crystal & symmetry & method & result \\
\hline
RhPd$_2$Al$_3$ & P4/mmm & r²SCAN & unscreened plasma energy of free electrons 6.26 eV; lowest plasmon 18.98 eV; plasmonic quality −ε1/ε2 at 633 nm 1.1; sunlight absorbed by an opaque piece 34 %; daylight through a 10 nm film 55 %; width of hyperbolic range 0.00 eV \\
La$_2$Ni$_3$RuSi$_4$ & P$\bar{4}$m2 & r²SCAN & unscreened plasma energy of free electrons 3.57 eV; least unscreened plasma energy over polarisations 1.61 eV; lowest plasmon 15.78 eV; sunlight absorbed by an opaque piece 45 %; daylight through a 10 nm film 26 %; width of hyperbolic range 0.00 eV \\
Ca$_2$Pt$_4$CuSi$_3$ & P$\bar{4}$m2 & r²SCAN & unscreened plasma energy of free electrons 4.67 eV; least unscreened plasma energy over polarisations 3.52 eV; lowest plasmon 15.28 eV; plasmonic quality −ε1/ε2 at 633 nm 0.53; sunlight absorbed by an opaque piece 37 %; daylight through a 10 nm film 34 % \\
Mg$_3$Rh$_2$PtIn$_3$ & P$\bar{6}$2m & r²SCAN & unscreened plasma energy of free electrons 4.61 eV; least unscreened plasma energy over polarisations 3.89 eV; lowest plasmon 12.42 eV; plasmonic quality −ε1/ε2 at 633 nm 0.11; sunlight absorbed by an opaque piece 38 %; daylight through a 10 nm film 34 % \\
HfTi2AlN & P4/mmm & r²SCAN & unscreened plasma energy of free electrons 2.03 eV; least unscreened plasma energy over polarisations 1.87 eV; lowest plasmon 17.26 eV; sunlight absorbed by an opaque piece 48 %; daylight through a 10 nm film 20 %; width of hyperbolic range 0.00 eV \\
Rh$_2$ZnIn & P4/mmm & r²SCAN & unscreened plasma energy of free electrons 5.43 eV; least unscreened plasma energy over polarisations 5.13 eV; lowest plasmon 13.14 eV; plasmonic quality −ε1/ε2 at 633 nm 0.02; sunlight absorbed by an opaque piece 43 %; daylight through a 10 nm film 26 % \\
FeRh5Al4 & P4/mmm & r²SCAN & unscreened plasma energy of free electrons 4.01 eV; least unscreened plasma energy over polarisations 3.45 eV; lowest plasmon 19.66 eV; sunlight absorbed by an opaque piece 47 %; daylight through a 10 nm film 25 %; width of hyperbolic range 0.00 eV \\
Ag$_3$Zn$_3$Al & P6$_3$/m & r²SCAN & unscreened plasma energy of free electrons 7.77 eV; least unscreened plasma energy over polarisations 7.51 eV; lowest plasmon 11.71 eV; plasmonic quality −ε1/ε2 at 633 nm 0.06; sunlight absorbed by an opaque piece 25 %; daylight through a 10 nm film 21 % \\